formula, symmetry, system, theory, γ_avg [J/m²], mean tensile surface stress averaged over in-plane directions [N/m]
tetragonal TaNb4C4(110), #87, "top layer Ta, then NbC and, on the other side, top layer NbC, then C", r2SCAN, 2.89, 1.7